DFT results

According to HSE06, ScPt2In (space group Cmcm) has a conventional cell volume of 279.1 Å³, a number of atoms in the cell of 16 and a volume per atom of 17.45 Å³.
According to B3LYP, tetragonal ZrSi15S32 (space group I-4) has a conventional cell volume of 2357 Å³ and a number of formula units Z of 2.
According to vdW-DF-cx, Ti2IrCo2Al (space group Amm2) has a conventional cell volume of 159.6 Å³ and a number of formula units Z of 2.
According to PBE, trigonal MgSn2O3 (space group P3m1) has a conventional cell volume (Z = 1) of 105.9 Å³.
According to r²SCAN, YAg2In (space group Fm-3m) has a conventional cell volume (16 atoms) of 336.0 Å³.
According to MACE-MPA-0 (machine-learned potential), rhombohedral InAlO3 (space group R3c) has a conventional cell volume (hexagonal axes) of 316.6 Å³ and a number of formula units Z of 6.
According to LDA, tetragonal Cu2AgIn2Sn (space group P-4m2) has a conventional cell volume (Z = 1) of 113.2 Å³ and a volume per atom of 18.87 Å³.
At the HSE06 level, tetragonal Nb8Rh (space group I4/mmm) shows a conventional cell volume of 310.5 Å³, a number of atoms in the cell of 18 and a volume per atom of 17.25 Å³.
According to EAM (force field), orthorhombic Fe3Pt2PdNi6 (space group Pmm2) has a conventional cell volume (12 atoms) of 142.6 Å³ and a volume per atom of 11.88 Å³.
According to rigid-ion Morse (force field), tetragonal Sr2ZrSnO6 (space group I4/m) has a conventional cell volume (20 atoms) of 275.0 Å³.
At the PET-MAD-S 1.6 (machine-learned potential) level, hexagonal AgIn (space group P-6m2) shows a conventional cell volume (2 atoms) of 41.30 Å³.
At the rVV10 level, RbTaOI2Br2 (space group C2) shows a conventional cell volume (Z = 2) of 433.6 Å³.
At the PET-MAD-S 1.6 (machine-learned potential) level, monoclinic WCr10 (space group C2/m) shows a conventional cell volume of 263.0 Å³ and a number of formula units Z of 2.
According to r²SCAN+U, triclinic Cr4Ti5GeO18 (space group P-1) has a conventional cell volume of 285.0 Å³ and a number of atoms in the cell of 28.
At the r²SCAN+U level, monoclinic Ba2Co2O5 (space group C2/c) shows a conventional cell volume (36 atoms) of 580.7 Å³ and a volume per atom of 16.13 Å³.
At the r²SCAN level, tetragonal KCa2Ni2Os4P6 (space group I4/mmm) shows a conventional cell volume of 510.0 Å³ and a number of atoms in the cell of 30.